Calculated properties

Q: What does PET-OMAD-S (machine-learned potential) give for ordered Hf₀.₅Zr₀.₅O₂ [#59]?
A: The unit-cell volume is 131.7 Å³, the number of atoms in the cell is 12 and the volume per atom is 10.98 Å³.